When monoclinic SSe2SnTeZn3 (space group Cm) is calculated with PET-MAD-S 1.6 (machine-learned potential), the lowest Γ-point phonon frequency excluding acoustic modes (imaginary reported as negative) is 59.50 cm-1.
We ran DFT (PBEsol) on D022 Ni3Ta ((001) biaxial strain, ε_∥ = -3.6%, ε_⊥ = 0) and found that its lowest Γ-point phonon frequency excluding acoustic modes (imaginary reported as negative) is 176.5 cm-1.